First-principles data

The (001) surface plane of Ti6Mo2Zn (C2/m, no. 12) (outermost layer half a layer of Zn, subsurface Ti) was studied in DFT (r2SCAN), where its average surface stress (f_xx + f_yy)/2 (positive in tension) equals 1.2 N/m.
Within DFT (r2SCAN), the (10-1) surface plane of K4Na2Si6O15 (C2/c, no. 15) (outermost layer K, subsurface K, Na, O, O, O and Si) is found to have an average surface stress (f_xx + f_yy)/2 (positive in tension) of 0.6 N/m.
Within DFT (r2SCAN), the (100) surface plane of Zr6Pb2O (P4/mnc, no. 128) (outermost layer Zr, subsurface half a layer of Zr and Zr2Pb2O) is found to have an average surface stress (f_xx + f_yy)/2 (positive in tension) of 1.4 N/m.
Within r2SCAN+rVV10, the (20-1) surface plane of Cr2TiTe4 (C2/m, no. 12) (outermost layer Te, subsurface Cr) is found to have an average surface stress (f_xx + f_yy)/2 (positive in tension) of 0.8 N/m.